Simulation summary

1. C2H3O7PU (P21/c): r2SCAN+rVV10 average QTAIM atomic volume of U 14.7 Å^3, average QTAIM atomic volume of H 4.3 Å^3, average QTAIM atomic volume of C 7.7 Å^3, average QTAIM atomic volume of P 3.4 Å^3, average QTAIM atomic volume of O 15.9 Å^3